First-principles data

## amorphous Si90Y10 oxynitride with 48% N
r²SCAN+rVV10 results
remark: a learned potential made the glass
site-averaged N Born charge: -2.26 e
site-averaged O Born charge: -1.92 e
site-averaged Si Born charge: 3.23 e
site-averaged Y Born charge: 3.56 e

## As2 Ba1 Cu2 O8 (P-1)
r²SCAN+U results
Néel temperature: 14 K
T_MFA: 30 K
Curie–Weiss temperature: -27 K
magnon bandwidth: 17 meV
max. magnon speed: 8.9 km s⁻¹
spin-wave velocity along the slowest direction: 1.8 km s⁻¹

## Y4N2S3 (Pnnm), Er on Y's site, site 4g at 0.21 0.44 0, in the growth that favours it most
r²SCAN with HSE06 band edges results
E_f(q = +4, EF = E_VBM): -1.18 eV
E_f(q = +3, EF = E_VBM): -1.30 eV
E_f(q = +1, EF = E_VBM): -0.12 eV
E_f(q = 0, EF = E_VBM): 0.17 eV

## Mg5 Sc1 (Cmmm)
r2SCAN results
total magnetic moment per atom: 0.00 μ_B/atom